Computed values

At the PET-OMat-S (machine-learned potential) level, NbNiSi [F-43m] shows a conventional cell volume (12 atoms) of 182.7 Å³.
According to DFT (r2SCAN), HfTiN2 [R-3m] has a conventional cell volume (hexagonal axes, 12 atoms) of 127.3 Å³.
According to DFT (LDA), TiO2 (titanium dioxide) [P63/mmc] has a conventional cell volume (Z = 4) of 283.8 Å³.
At the PET-OMAD-S (machine-learned potential) level, ordered Cd0.6Zn0.4S0.6Te0.1Se0.3 [P1] shows a conventional cell volume (20 atoms) of 482.0 Å³.